Computed values

Ti2OF5 [I4/mmm], (101) surface, ending in half a plane of F over Ti; DFT-r2SCAN; surface energy per unit area 0.7 J m-2
rhombohedral LiMgH3(21-31) surface [R3c, #161]; DFT-r2SCAN; surface energy per unit area 0.7 J m-2
triclinic MgZr3O4N2(111) surface [P1, #1]; DFT-r2SCAN (remark: may be polar); surface energy per unit area 1.7 J m-2
rhombohedral Pd2AgSn4(10-11) surface [R-3m, #166], 3.7 Å film; DFT-HSE06 (remark: doubtful: it includes the strain energy of another functional's geometry); surface energy per unit area 0.7 J m-2
CuHgSI [Pna21], (010) surface, 12.5 Å film; PET-OMat-S (machine-learned potential); surface energy per unit area 0.2 J m-2
tetragonal CaFe2P2(103) surface [I4/mmm, #139], no spin; r²SCAN+rVV10; surface energy per unit area 1.7 J m-2
hexagonal ZrPt3Al2(10-14) surface [P63/mmc, #194], terminated by Pt over Al and Pt; DFT-r2SCAN; surface energy per unit area 1.9 J m-2
tetragonal ZrSe(103) surface [I41md, #109]; r²SCAN+rVV10; surface energy per unit area 1.6 J m-2
TaNbIn [I4mm], (100) surface, 3.5 Å film; DFT-r2SCAN; surface energy per unit area 2.2 J m-2
tetragonal Pt3Ga(101) surface [I4/mcm, #140], 9.0 Å film; DFT-HSE06 (remark: doubtful: it includes the strain energy of another functional's geometry); surface energy per unit area 1.7 J m-2
orthorhombic Ti6TaIn5(010) surface [Cmmm, #65], 19.7 Å film; vdW-DF2 (remark: doubtful: it includes the strain energy of another functional's geometry); surface energy per unit area 0.9 J m-2
monoclinic Pm3CO2(110) surface [C2/c, #15]; DFT-r2SCAN; surface energy per unit area 1.2 J m-2
orthorhombic GaTaO4 (gallium tantalate) [Cmmm, #65], (010)-oriented surface, terminated by O over GaTaO2; DFT-r2SCAN; surface energy per unit area 0.4 J m-2
tetragonal FeCuAl(100) surface [P4/nmm, #129], 4.4 Å film; r²SCAN+SOC; surface energy per unit area 2.1 J m-2
orthorhombic AgTe5(023) surface [Cmcm, #63]; r²SCAN+rVV10; surface energy per unit area 0.4 J m-2
tetragonal Be2GeSiN4(102) surface [I-4, #82]; DFT-r2SCAN (remark: may be polar); surface energy per unit area 2.7 J m-2
tetragonal CaPt2GeSi(100) surface [P4/nmm, #129], 10.6 Å film; rev-vdW-DF2 (remark: doubtful: it includes the strain energy of another functional's geometry); surface energy per unit area 1.0 J m-2
tetragonal Ca2Ge7O16(100) surface [P-4b2, #117], terminated by O over O and Ge; DFT-r2SCAN; surface energy per unit area 1.4 J m-2
rhombohedral ErNi3Al9(11-23) surface [R32, #155], no spin; DFT-r2SCAN; surface energy per unit area 1.8 J m-2
orthorhombic Mg4TeSe3(210) surface [Pmn21, #31]; DFT-r2SCAN; surface energy per unit area 0.5 J m-2
cubic BaB6 (barium hexaboride) [Pm-3m, #221], (110)-oriented surface, 9.0 Å film; PBEsol+D3 (remark: doubtful: it includes the strain energy of another functional's geometry); surface energy per unit area 3.0 J m-2
SC16 GaAs [Pa-3], (001) surface, 6.9 Å film; DFT (LDA) (remark: doubtful: it includes the strain energy of another functional's geometry); surface energy per unit area 0.5 J m-2 [lab value: GaAs (F-43m): surface energy 0.87 J/m² ((110) face, fracture energy, fracture experiments)]
Mg5In [R32], (10-10) surface, 7.9 Å film; DFT-HSE06 (remark: doubtful: it includes the strain energy of another functional's geometry); surface energy per unit area 0.7 J m-2
orthorhombic La8Nb7O22(010) surface [Ccc2, #37], terminated by NbO2 over La2O2; DFT-r2SCAN; surface energy per unit area 1.6 J m-2